First-principles data

formula & symmetry & method & conventional cell volume (5 atoms) [Å³] \\
\hline
Co$_3$SnSi (cobalt tin silicide) & Pmmm & DFT (r2SCAN) & 64.60 \\